Simulation summary

Formula & Space group & Method & Result \\
\hline
Co6LiZnGa4 & I4/mmm & GGA-PBEsol & volume of the conventional unit cell 269.8 Å³; number of formula units Z 2 \\
YMgCa$_{2}$ & P4mm, tetragonal & PET-OMAD-S (machine-learned potential) & volume of the conventional unit cell (4 atoms) 132.1 Å³ \\